Computed values

orthorhombic Y-Ni-Ga compound YNiGa2 (Cmcm, orthorhombic), dilute solid solution of iridium
functional: DFT (r2SCAN)
remark: it replaces Ni; with a chemical potential of -0.46 eV for the replaced atom
solution enthalpy referenced to the pure solute element: -0.98 eV

gold, dilute solid solution of nickel
functional: DFT (r2SCAN)
remark: it replaces Au
solution enthalpy referenced to the pure solute element: 0.47 eV
dissolution energy at saturation: 0.47 eV
solute misfit volume: -6.4 Å³ per solute atom
magnetic moment m of the solute: 0.3 Bohr magnetons